Calculated properties

HISS predicts that Zr6C (P-31m) has a unit cell volume (Z = 1) of 149.2 Å³.